DFT results

## Bi2O3 (space group R-3c)
PBEsol results
unit cell volume (hexagonal axes): 477.0 Å³
number of formula units Z: 6
volume per atom: 15.90 Å³